Simulation summary

Crystal	Symmetry	Functional	Result
BaGa2Te4	Cccm	HSE06 with spin–orbit coupling	S_a (undoped, 600 K) -253 μV/K; S_a (undoped, 900 K) -193 μV/K; thermoelectric power of the undoped crystal parallel to the b axis at 600 K -475 μV/K; thermoelectric power of the undoped crystal parallel to the b axis at 900 K -327 μV/K; Seebeck coefficient S_c of the undoped material at 600 K -528 μV/K; Seebeck coefficient S_c of the undoped material at 900 K -372 μV/K
In3AlP3Sb	R3m, No. 160	LDA (VWN)	calculated min. direct gap 0.257 eV